compound & space group & theory & result \\
\hline
LaYTeO₆ & #13 & r2SCAN+rVV10 & magnetic moment 0.00 μB/formula unit \\
SnVCl₄ & #24 & PBE+U & magnetic moment per formula unit 0.00 μB \\